Ag4InLa (space group F-43m) by r2SCAN -> mean Bader charge (La) 1.51 e, mean Bader charge (Ag) -0.33 e, mean Bader charge (In) -0.21 e
O12WY6 (space group R-3) by r2SCAN -> mean electron effective mass 9.40 electron masses
FGdO4S (space group Pnma) by r2SCAN -> shear modulus 39.0 GPa, Young's modulus 104 GPa, Poisson ratio 0.33, density 4.72 g/cm³, hydrostatic bulk modulus 103 GPa, universal anisotropy index 3.6
CoFe15 (space group Pm-3m) by r2SCAN -> states at the Fermi level 0.70 per eV per atom
Mg2PbS2Se2Sn (space group Cm), uniaxial strain ∥ [001]: +2% by r2SCAN+rVV10+SOC -> computed smallest direct gap 1.394 eV
Ag8Li2Mg5Pb5S20 (space group C2) by r2SCAN+rVV10 -> net magnetic moment 0.00 μB per atom
ordered Ba0.5Sr0.25Ca0.25Te (space group Cmmm) by DD-RSH-CAM+SOC -> computed band gap 2.44 eV
N3PTi (space group P-1) by r2SCAN shifted to the HSE06 gap -> refractive index at 589 nm (at 20° from c) 2.83, refractive index at 589 nm (at 39° from b) 3.20, refractive index at 589 nm (at 32° from a) 3.44
As2MgZn2 (space group P-3m1), temperature: 300, bands: hse06, carriers: electrons, doping: 19 by AMSET without the carriers' screening of phonons (r2SCAN's bands fitted to HSE06's, with spin-orbit coupling) -> mobility of electrons at 300 K by AMSET 313 cm²/(V s), mobility of electrons at 300 K by AMSET along the second-best axis 299 cm²/(V s), share of polar phonons in the pure crystal's scattering of electrons at 300 K 96 %, rate at which polar phonons scatter electrons in the pure crystal at 300 K 29.4 per ps, mobility with 10¹⁹ electrons per cm³ at 300 K by AMSET 233 cm²/(V s), conductivity with 10¹⁹ electrons per cm³ at 300 K by AMSET 374 S/cm
AuCaCuSr (space group Amm2) by r2SCAN (remark: metallic, and in good metals electrons carry most of the heat) -> electronic thermal conductivity by Wiedemann Franz at 300 K 44 W/(m K), bulk over shear modulus 2.16, longitudinal sound speed 3.29 km/s, transverse sound speed 1.76 km/s, mean sound speed 1.97 km/s, Debye temperature 196 K, minimum lattice thermal conductivity 0.42 W/(m K)
BaCs6F8 (space group Fm-3m) by HSE06 -> computed least direct gap 7.05 eV, computed band gap with spin-orbit coupling 7.02 eV
GeS7Sb4 (space group P21/m), H interstitial by HSE06 -> transition level above valence band (+1/-1) 1.15 eV, transition level below conduction band (+1/-1) 0.47 eV
Ca3Ga4O9 (space group Cmm2) by r2SCAN -> net magnetic moment 0.00 μB per atom
HNSr (space group I4mm) by HSE06 -> formation energy -0.67 eV per atom
ordered Rb0.5K0.5AgSe (space group P-3m1) by optPBE-vdW (remark: without LO-TO splitting) -> highest zone-center phonon frequency 139 cm⁻¹
CFe2SiZr (space group Cmcm) by r2SCAN -> elastic constant (C11) 266 GPa, elastic constant (C12) 149 GPa, elastic constant (C13) 119 GPa, elastic constant (C22) 272 GPa, elastic constant (C23) 100 GPa, elastic constant (C33) 329 GPa
HfIrZn (space group Cmcm) by r2SCAN -> quadrupole coupling size (Zn) 30.6 MHz, highest NQR line (Zn) 9.05 MHz
a-Si0.36Al0.32Ti0.25P0.07O1.875 by r2SCAN+rVV10 (remark: a learned potential made the glass; this method failed its lab check; its conductivities tend to be low) -> Allen-Feldman thermal conductivity at 300 K 0.973 W/(m K), thermal diffusivity at 300 K 0.471 mm²/s
tetradymite (Bi2STe2), Ce substituting for Bi by r2SCAN+rVV10 with HSE06 band edges (remark: further charges may be stable) -> unpaired electrons (charge +1) 0.00, unpaired electrons (charge 0) 1
monoclinic HfO2, S substituting for O complexed with the Cu interstitial by HSE06 (remark: the host may rearrange around S_O–Cu_i(+8); S_O–Cu_i(+8) may not be converged; S_O–Cu_i(+7) may not be converged; the host may rearrange around S_O–Cu_i(+7); a level of S_O–Cu_i may be missing) -> transition level above valence band (+8/+7) 0.53 eV, transition level below conduction band (+8/+7) 5.16 eV
α-quartz GeO2 (space group P3121), Al on Ge's site next to F on O's site by r2SCAN -> lowest energy found relative to the nearest pair (charge 0, 3.39 Å apart) 0.72 eV, lowest energy found relative to the nearest pair (charge 0, 3.42 Å apart) 0.93 eV, lowest energy found relative to the nearest pair (charge 0, 3.63 Å apart) 0.78 eV, lowest energy found relative to the nearest pair (charge 0, 4.08 Å apart) 0.77 eV
NbO4V (space group P21/c) by r2SCAN+U -> site moments (Nb) 0.04 μB, site moments (V) 1.50 μB
KTaO3/KTaxSb1−xO3 (x = 0.25) heterostructure on NaTaO3(001) by a dielectric-dependent hybrid + spin-orbit coupling -> hole barrier from the first layer into the second 0.384 eV, computed first layer's gap 3.87 eV, computed second layer's gap 3.73 eV
Ca2InO6Sb (space group R3) by HSE06 -> mean electron effective mass 0.38 electron masses